Simulation summary

Within PBEsol, a neutral missing N atom (VN) in Hf<sub>2</sub>KN<sub>3</sub> [#139] is found to have a M<sub>tot</sub>(with vacancy) − M<sub>tot</sub>(pristine) of 0.00 μB.